Calculated properties

trigonal CoCuSn2 (No. 164) by HISS -> conventional cell volume (Z = 1) 69.31 Å³, volume per atom 17.33 Å³
hexagonal TlVCl3 (No. 194) by r2SCAN+U+rVV10 -> unit cell volume 243.6 Å³, number of formula units Z 2